First-principles data

Compound & Space group & Functional & Density of electronic states at ε$_{F}$ [per eV per atom] \\
\hline
LiPd$_{2}$In & I4/mmm, No. 139 & r²SCAN & 0.23 \\
YCo$_{3}$Si$_{2}$ & Imma, No. 74 & r²SCAN & 0.28 \\
TaIrTe$_{4}$ & Cm, No. 8 & r²SCAN+rVV10 & 0.071 \\
Zr$_{3}$Fe$_{8}$Cu & R3m, No. 160 & r²SCAN & 0.70 \\
PdAg4Au3 & C2/m & r²SCAN & 0.29 \\
Y$_{4}$AgIn$_{3}$ & P4/mmm, No. 123 & r²SCAN & 0.60 \\
Y$_{3}$InN & Pm$\bar{3}$m, No. 221 & r²SCAN & 0.40 \\
LaNi$_{2}$Cu$_{2}$ & I4/mmm, No. 139 & r²SCAN & 0.46 \\